Simulation summary

ZnAu$_5$Pd$_4$ [P4/mmm] was studied in DFT-r2SCAN, where its electrons per atom (filled shells, Pd 4d) equals 9.4, its band centre from the Fermi level (filled shells, Pd 4d) equals -2.02 eV, its electrons per atom (filled shells, Au 5d) equals 9.7, its band centre from the Fermi level (filled shells, Au 5d) equals -4.19 eV, its electrons per atom (filled shells, Zn 3d) equals 10 and its band centre from the Fermi level (filled shells, Zn 3d) equals -7.89 eV.

Within DFT-r2SCAN, AgLaO$_3$ [Pbcm] is found to have a nearest neighbours (Ag–O) of 1.98 Å and a nearest neighbours (La–O) of 2.43 Å.

Within DFT-r2SCAN, Zr$_2$Ba$_2$O$_5$ [Imma] is found to have a nearest neighbours (Zr–O) of 2.07 Å and a nearest neighbours (Ba–O) of 2.94 Å.

CrB(111) [Cmcm] on top of KCuO$_2$(010) [Cmcm] was studied in r²SCAN+rVV10 with HSE06 band edges (remark: this method failed a lab check: a barrier's change between two metals on one substrate), where its electron barrier equals 1.66 eV and its hole barrier equals 1.28 eV.

A Fe interstitial defect in t-ZrO$_2$ was studied in r²SCAN with HSE06 band edges (remark: further charges may be stable), where its emission width at 300 K (electron capture at charge +3) equals 0.63 eV.

ordered Mg$_{0.375}$Cd$_{0.125}$Zn$_{0.5}$Te [P3m1] was studied in PET-OMAD-S (machine-learned potential), where its bulk modulus equals 41 GPa.

A (10-10) slab of Pt$_2$NdB [P6$_2$22] (top layer 2 Pt, then NdB and, on the other side, top layer Pt, then Nd$_2$B$_2$) was studied in DFT-r2SCAN, where its mean surface energy equals 1.72 J/m² and its mean tensile surface stress averaged over directions equals 1.1 N/m.

Within r²SCAN shifted to the HSE06 gap + spin-orbit coupling, NbCs$_3$PoS$_3$ [R3m] is found to have a calculated onset above band gap of 0.09 eV, an onset of direct absorption at 10 per μm of 2.73 eV, a direct absorption at 589 nm of 0.00 per μm and an efficiency of an ideal solar cell 0.5 μm thick by direct absorption of 11.5 %.

Ca$_2$BN$_2$F [Pnma] was studied in DFT-HSE06, where its calculated least direct gap equals 4.13 eV and its calculated band gap with spin-orbit coupling equals 4.13 eV.

Within DFT-r2SCAN, Cu$_3$Ni [Pm-3m] is found to have a lowest optical phonon at the zone centre (negative if imaginary) of 183.8 cm⁻¹.

R-3m LiCoO2(10-14) on Fd-3m MgAl2O4(100) was studied in r²SCAN+rVV10, where its work of separation equals 0.692 J/m², its shortest distance across equals 1.86 Å and its interface dipole equals -0.526 eV.

Within r²SCAN+rVV10, Cd$_2$MgTe$_3$ [Cc] is found to have a vibrational free energy (50 K) of 21 meV/atom, a vibrational free energy (100 K) of 13 meV/atom, a vibrational free energy (200 K) of -16 meV/atom, a vibrational free energy (298 K) of -57 meV/atom, a vibrational free energy (600 K) of -226 meV/atom and a vibrational free energy (1000 K) of -509 meV/atom.

Ba3InGa4 [C2/m] was studied in DFT-r2SCAN, where its plasma frequency equals 2.96 eV, its rms Fermi velocity equals 4.49 ×10⁵ m/s, its resistivity times mean free path equals 27.3 ×10⁻¹⁶ Ω m², its lowest plasma frequency equals 2.16 eV, its highest plasma frequency equals 3.74 eV and its resistivity times mean free path along best axis equals 17.8 ×10⁻¹⁶ Ω m².

Within GFN1-xTB (tight binding), AgI$_3$ [R-3m] (remark: without LO-TO splitting) is found to have a highest zone-center phonon of 192 cm⁻¹.

SrRuF₆ [P1̄, #2] was studied in DFT-r2SCAN, where its elastic constant (C11) equals 79.7 GPa, its elastic constant (C12) equals 37.9 GPa, its elastic constant (C13) equals 35.5 GPa, its elastic constant (C22) equals 87.6 GPa, its elastic constant (C23) equals 37.2 GPa and its elastic constant (C33) equals 78.9 GPa.

FeNb4C2S4 [P2/m] was studied in DFT-HSE06, where its calculated band gap equals 0.0 eV.

Within DFT-r2SCAN, TiBa$_7$N$_6$ [Pbcn] is found to have an electron density of states mass of 1.0 m_e, an effective density of conduction states at 300 K of 2.6e+19 per cm³, a distance to the next conduction band of 0.06 eV, a hole mass of 3.5 m_e, a hole density of states mass of 3.9 m_e and an effective density of valence states at 300 K of 1.9e+20 per cm³.

Within DFT-r2SCAN, Zn$_3$Ir$_3$Mg$_2$ [Amm2] is found to have a states at the Fermi level of 0.44 per eV per atom.

Within DFT-r2SCAN, ZrAl3-type Pd$_3$Mn is found to have a colour CIELAB (L*) of 81, a colour CIELAB (a*) of -2, a colour CIELAB (b*) of 1 and a colour CIELAB (C*) of 2.

A vacant O site in VGa$_3$O$_7$ [R3m] (site multiplicity 9, Wyckoff letter b, coordinates 0.2, 0.8, 0.77) was studied in r²SCAN with HSE06 band edges (remark: further charges may be stable; The perfect crystal gains by a distortion that a defect or a carrier set off in another calculation, so it is probably unstable at 0 K, and these numbers are for the undistorted form), where its zero phonon line (hole capture at charge +1) equals 3.36 eV, its relaxation energy (hole capture at charge +1) equals 1.42 eV, its mean phonon energy (hole capture at charge +1) equals 67 meV, its classical barrier to nonradiative capture (hole capture at charge +1) equals 0.66 eV, its emission peak if radiative (hole capture at charge +1) equals 1.94 eV and its emission width at 300 K (hole capture at charge +1) equals 0.78 eV.

Ni$_2$Co$_3$Ta$_2$ [C2/m] was studied in DFT-r2SCAN, where its states at Fermi level with spin-orbit coupling equals 0.62 per eV per atom and its cohesive energy with spin-orbit coupling equals 5.58 eV/atom.

PdPt$_2$Fe$_3$ [Imma] (FM) was studied in DFT-PBEsol, where its magnetic moment equals 1.6 μB per atom.

Within DFT-r2SCAN, Pt4Cu3Si [I4/mmm] is found to have a resistivity times mean free path along worst axis of 12.6 ×10⁻¹⁶ Ω m².

Within DFT-HSE06, Ti$_6$O$_{11}$Cl [Cm] (distant dopant pair) is found to have a calculated widest gap near the Fermi level of 2.462 eV and a calculated gap between filled and empty levels of 0.000 eV.

Within revTPSS, Ba$_3$P$_2$O$_2$Se$_6$ [P-3m1] (remark: doubtful: it includes the strain energy of another functional's geometry) is found to have a formation energy of -1.6 eV per atom.

Substitutional Mo on the Zn site in zinc-blende ZnSe was studied in DD-RSH-CAM, where its transition level above valence band (+2/+1) equals 0.97 eV and its transition level below conduction band (+2/+1) equals 2.09 eV.

Within r²SCAN with the coupling to phonons, Ga$_3$PdSc$_3$ [Cmcm] (spin-orbit: if heavy) is found to have a Sommerfeld coefficient γ in r2SCAN, with any correction for spin-orbit coupling of 19.17 mJ/(mol K²).

Within DFT-r2SCAN, ScIr2Ga7 [I4/mmm] is found to have a plasma frequency of 5.25 eV, a rms Fermi velocity of 6.30 ×10⁵ m/s, a resistivity times mean free path of 12.0 ×10⁻¹⁶ Ω m², a lowest plasma frequency of 4.62 eV, a highest plasma frequency of 5.55 eV and a resistivity times mean free path along best axis of 11.0 ×10⁻¹⁶ Ω m².

CoSi$_2$(111) [Fm-3m] on top of Ag$_2$GeS$_3$(010) [Cmc2$_1$] was studied in r²SCAN+rVV10 (remark: this method failed a lab check: work of separation), where its work of separation equals 1.42 J/m².

Within r²SCAN+rVV10, C16H13BrN2O3 [Cc] is found to have an electron density of states mass of 3.1 m_e, an effective density of conduction states at 300 K of 1.4e+20 per cm³, a distance to the next conduction band of 0.00 eV, a hole mass of 10 m_e, a hole density of states mass of 13 m_e and an effective density of valence states at 300 K of 1.2e+21 per cm³.

Within DFT-r2SCAN, Ti₂CrIr [Fm3̄m, #225] is found to have a calculated band gap with spin-orbit coupling of 0.00 eV.

Ru$_2$Cs$_3$As$_3$ [P2$_1$/m] was studied in r²SCAN+rVV10, where its field gradient Vzz (Ru) equals -8.98 ×10²¹ V/m², its field gradient's asymmetry (Ru) equals 0.50, its quadrupole coupling size (Ru) equals 99.9 MHz and its highest NQR line (Ru) equals 28.7 MHz.